DFT results

PbTiGe2O7 [C2, monoclinic]
functional: HSE06
average of the 4 shortest interatomic distances from the Pb site: 2.411 Å